Simulation summary

Formula; Space group; Functional; Result
ordered BaZr₀.₅Ti₀.₅O₃; #38; PBEsol; "cell volume 278.5 Å³; number of atoms in the cell 20"
CrGeRuO₆; #102; r2SCAN+U; "unit-cell volume 179.3 Å³; number of atoms in the cell 18"
VWO₅; #107; LDA; "volume of the conventional unit cell 226.2 Å³; number of formula units Z 2"
Mg₂MoN₃; #15; SevenNet-l3i5 (machine-learned potential); conventional cell volume (24 atoms) 287.8 Å³
FeSi-type OsSi; #198; PBEsol; "unit cell volume 107.1 Å³; number of atoms in the cell 8"
LuFe9Ge2; I41/amd; PBE; volume of the conventional unit cell (48 atoms) 636.0 Å³
ZrNi₂In; #194; PBEsol; volume of the unit cell (Z = 2) 124.8 Å³
HfNbSn₂S₈; #8; PBE+D3(BJ); unit cell volume (Z = 2) 521.1 Å³
ZnTlAs₃O₆; #146; OFR2; "cell volume V (hexagonal axes, Z = 3) 566.8 Å³; volume per atom 17.18 Å³"
KSrBi; P4/nmm; rSCAN; cell volume V (Z = 2) 279.4 Å³
CuRh2O4; Fd-3m; MACE-MPA-0 (machine-learned potential); "conventional cell volume (Z = 8) 639.5 Å³; volume per atom 11.42 Å³"
simple cubic Sb; -; LDA; "unit-cell volume 28.27 Å³; number of atoms in the cell 1"
Mg₅S₃Te₂; #119; rVV10; "cell volume 540.5 Å³; number of formula units Z 2"
Hg₄BeSe₅; #82; r2SCAN+rVV10; cell volume (Z = 2) 520.2 Å³
LiPd₂Sn; #225; optB86b-vdW; "unit cell volume 250.1 Å³; number of formula units Z 4"
Ti₃Ga; #223; PBE; "unit-cell volume (Z = 2) 130.7 Å³; volume per atom 16.34 Å³"
Sb2S3; P21/c; HSE06+D3; "cell volume 478.0 Å³; number of atoms in the cell 20; volume per atom 23.90 Å³"
Y₂Pt₂In; #127; PET-MAD-S 1.6 (machine-learned potential); unit cell volume (Z = 2) 220.6 Å³
Sn₃TeSeS₂; #2; PET-OMat-S (machine-learned potential); "unit cell volume 412.8 Å³; number of formula units Z 2"
NaH3SeO5; Cc; r2SCAN+D4; volume of the unit cell (Z = 4) 452.6 Å³
CsNa₂I₃; #12; MACE-MPA-0 (machine-learned potential); "unit cell volume 504.5 Å³; number of formula units Z 2"
CsVN2; Fd-3m; r2SCAN+rVV10; "cell volume (Z = 8) 569.9 Å³; volume per atom 17.81 Å³"
MgCd2Cl6; C2/m; rVV10; unit cell volume (18 atoms) 439.3 Å³
La₂CrO₂Br₄; #4; r2SCAN+U; volume of the conventional unit cell (18 atoms) 442.1 Å³